Computed values

formula; space group; case; functional; result
Sn8RhY4; Pmm2; -; DFT-r2SCAN; "shear modulus 35.5 GPa; Young's modulus 90.7 GPa; Poisson ratio 0.28; density 7.07 g/cm³; hydrostatic bulk modulus 67.0 GPa; universal anisotropy index 0.25"
La3Ge5; Fdd2; -; DFT-r2SCAN; "shear modulus 40.4 GPa; Young's modulus 102 GPa; Poisson ratio 0.26; density 6.45 g/cm³; hydrostatic bulk modulus 69.2 GPa; universal anisotropy index 0.15"
CaMg4O10As2; P-1; nonmagnetic calculation; r2SCAN+U; "shear modulus 34.8 GPa; Young's modulus 87.9 GPa"
Ta5Ge3; I4/mcm; -; DFT-r2SCAN; "shear modulus 119 GPa; Young's modulus 302 GPa"